Simulation summary

Al2S2Se2Zn [C2] was studied in DFT-r2SCAN (remark: signs depend on the cell's orientation), where its piezoelectric charge coefficient d34 equals -2.1 pC/N and its piezoelectric charge coefficient d36 equals 0.1 pC/N.
Within r²SCAN+rVV10 and r²SCAN, ZnAl4S7 [Pmn21] (remark: signs depend on the cell's orientation) is found to have a piezoelectric charge coefficient d15 of -1.8 pC/N, a piezoelectric charge coefficient d24 of -8.2 pC/N, a piezoelectric charge coefficient d31 of -0.5 pC/N, a piezoelectric charge coefficient d32 of -0.9 pC/N and a piezoelectric charge coefficient d33 of 2.9 pC/N.
Al2MnS2Se2 [C2] was studied in r²SCAN and HSE06 (remark: signs depend on the cell's orientation), where its piezoelectric charge coefficient d14 equals -0.4 pC/N, its piezoelectric charge coefficient d16 equals -3.4 pC/N, its piezoelectric charge coefficient d21 equals -4.2 pC/N, its piezoelectric charge coefficient d22 equals 1.6 pC/N, its piezoelectric charge coefficient d23 equals 2.4 pC/N and its piezoelectric charge coefficient d25 equals -3.2 pC/N.
wurtzite lithium chloride was studied in DFT-r2SCAN (remark: signs depend on the cell's orientation), where its piezoelectric charge coefficient d15 equals -14.6 pC/N, its piezoelectric charge coefficient d31 equals -8.8 pC/N and its piezoelectric charge coefficient d33 equals 18.3 pC/N.
Within r²SCAN+U+rVV10 and HSE06, FMoO [P3m1] (remark: signs depend on the cell's orientation) is found to have a piezoelectric charge coefficient d15 of 7.8 pC/N, a piezoelectric charge coefficient d22 of -1.1 pC/N, a piezoelectric charge coefficient d31 of -0.1 pC/N and a piezoelectric charge coefficient d33 of 6.0 pC/N.
CaCu2GeS4 [I-42m] was studied in DFT-r2SCAN (remark: signs depend on the cell's orientation), where its piezoelectric charge coefficient d14 equals -12.3 pC/N and its piezoelectric charge coefficient d36 equals -49.2 pC/N.
AsCa2O7V [Cm] was studied in DFT-r2SCAN (remark: signs depend on the cell's orientation), where its piezoelectric charge coefficient d31 equals 0.9 pC/N, its piezoelectric charge coefficient d32 equals -2.0 pC/N, its piezoelectric charge coefficient d33 equals 1.7 pC/N and its piezoelectric charge coefficient d35 equals -0.2 pC/N.
Within r²SCAN+rVV10 and r²SCAN, Al3AsTe3 [Cm] (remark: signs depend on the cell's orientation) is found to have a piezoelectric charge coefficient d11 of 1.9 pC/N, a piezoelectric charge coefficient d12 of 0.6 pC/N, a piezoelectric charge coefficient d13 of -0.5 pC/N, a piezoelectric charge coefficient d15 of 3.9 pC/N, a piezoelectric charge coefficient d24 of 0.8 pC/N and a piezoelectric charge coefficient d26 of 1.7 pC/N.